Simulation summary

Within r²SCAN, orthorhombic Mn1 Ni2 Si5 Y2 in Ibam is found to have a volume of the conventional unit cell (Z = 4) of 601.6 Å³ and a volume per atom of 15.04 Å³.
tetragonal I1 O4 Y3 in P4/mmm was studied in r²SCAN, where its conventional cell volume equals 144.2 Å³ and its number of formula units Z equals 1.